Calculated properties

Formula & Symmetry & Functional & Remark & Result & lab value \\
\hline
CrTiV2O10 & P-4m2 & r2SCAN+rVV10 & - & E_hull 88 meV per atom; cohesive energy 5.73 eV atom⁻¹; crystal density 3.41 g/cm3 & - \\
LiScVCl6 & P-31c & r2SCAN+U & - & E_hull 13 meV per atom; crystal density 2.63 g/cm3 & - \\
barium copper mercury fluoride (BaCuHgF6) & C2, #5 & r2SCAN meta-GGA & - & E_hull 59 meV per atom; cohesive energy 3.80 eV atom⁻¹; crystal density 5.65 g/cm3; spin-orbit-corrected formation energy per atom -2.499 eV atom⁻¹ & - \\
cesium uranium neptunium selenide (Cs3U2NpSe6) & C2/m, #12 & r2SCAN+rVV10 & - & E_hull 0.0 meV per atom; cohesive energy 4.64 eV atom⁻¹; crystal density 6.47 g/cm3; spin-orbit-corrected formation energy per atom -1.648 eV atom⁻¹ & - \\
C13H14ClNO7S & P-1 & r2SCAN+rVV10 & - & E_hull 280 meV per atom; cohesive energy 4.76 eV atom⁻¹; crystal density 1.61 g/cm3 & - \\
Ba3NdInS6 & R-3c & r2SCAN+rVV10 & 4f levels left out & E_hull 0.0 meV per atom; crystal density 4.82 g/cm3 & - \\
manganese vanadium oxide (Mn2V3O8) & C2/m, #12 & r2SCAN+U & - & E_hull 27 meV per atom; crystal density 4.55 g/cm3 & - \\
SrGe2O5 & Cmce, #64 & r2SCAN meta-GGA & - & E_hull 19 meV per atom; cohesive energy 5.21 eV atom⁻¹; crystal density 5.68 g/cm3 & - \\
lithium magnesium chloride (Li2Mg3Cl8) & C2/m, #12 & r2SCAN meta-GGA & - & E_hull 14 meV per atom; cohesive energy 3.56 eV atom⁻¹; crystal density 2.23 g/cm3 & - \\
barium ytterbium tantalum oxide (Ba2YbTaO6) & I4/m, #87 & r2SCAN meta-GGA & - & E_hull 0.0 meV per atom; cohesive energy 6.49 eV atom⁻¹; crystal density 8.13 g/cm3; spin-orbit-corrected formation energy per atom -3.394 eV atom⁻¹ & - \\
Mg2SeS & P3m1, #156 & r2SCAN meta-GGA & - & E_hull 21 meV per atom; cohesive energy 3.78 eV atom⁻¹; crystal density 2.71 g/cm3 & - \\
C15H11I2MnN3 & C2/c & r2SCAN+rVV10 & - & E_hull 183 meV per atom; cohesive energy 5.15 eV atom⁻¹; crystal density 2.31 g/cm3; spin-orbit-corrected formation energy per atom -0.081 eV atom⁻¹ & - \\
C22H24N6O12Zn2 & P-1, #2 & r2SCAN+rVV10 & - & E_hull 180 meV per atom; cohesive energy 4.89 eV atom⁻¹; crystal density 1.92 g/cm3 & - \\
C6H15BaO13P3 & P-1 & r2SCAN+rVV10 & - & E_hull 96 meV per atom; cohesive energy 4.68 eV atom⁻¹; crystal density 2.31 g/cm3 & - \\
Sr(IO3)2·H2O & C2/c, #15 & r2SCAN meta-GGA & - & E_hull 5 meV per atom; cohesive energy 3.51 eV atom⁻¹; crystal density 4.53 g/cm3; spin-orbit-corrected formation energy per atom -1.097 eV atom⁻¹ & Sr(IO3)2(H2O)1 (phase not stated): formation enthalpy = -1310.4 kJ/mol (298 K) \\
potassium technetium iodide (K2TcI6) & P21/c, #14 & r2SCAN+rVV10 & - & E_hull 0.0 meV per atom; cohesive energy 2.81 eV atom⁻¹; crystal density 4.53 g/cm3; spin-orbit-corrected formation energy per atom -0.887 eV atom⁻¹ & - \\
Sr6MgZn intermetallic & I4/mmm, #139 & r2SCAN meta-GGA & - & E_hull 42 meV per atom; cohesive energy 1.77 eV atom⁻¹; crystal density 2.88 g/cm3 & - \\
Sn2TeSe & Pmc21 & r2SCAN+rVV10 & - & E_hull 21 meV per atom; cohesive energy 3.39 eV atom⁻¹; crystal density 6.17 g/cm3; spin-orbit-corrected formation energy per atom -0.349 eV atom⁻¹ & - \\
SrCd2P2 & P-3m1 & r2SCAN meta-GGA & - & E_hull 0.0 meV per atom; cohesive energy 2.89 eV atom⁻¹; crystal density 5.18 g/cm3 & - \\
V2Si4O11 & P-1 & r2SCAN+U & - & E_hull 89 meV per atom; crystal density 3.30 g/cm3 & - \\
C22H24Cl4Cu2N6S2 & P-1, #2 & r2SCAN+rVV10 & - & E_hull 264 meV per atom; cohesive energy 4.67 eV atom⁻¹; crystal density 1.78 g/cm3 & - \\
C13H14O6 & P-1 & r2SCAN+rVV10 & - & E_hull 177 meV per atom; cohesive energy 4.97 eV atom⁻¹; crystal density 1.48 g/cm3 & - \\
AgCrGeS3 & Cmcm, #63 & r2SCAN meta-GGA & - & E_hull 70 meV per atom; cohesive energy 3.71 eV atom⁻¹; crystal density 4.66 g/cm3 & - \\
rubidium protactinium iodide (RbPaI6) & C2/m, #12 & r2SCAN+rVV10 & - & E_hull 0.0 meV per atom; cohesive energy 3.27 eV atom⁻¹; crystal density 4.76 g/cm3; spin-orbit-corrected formation energy per atom -1.222 eV atom⁻¹ & - \\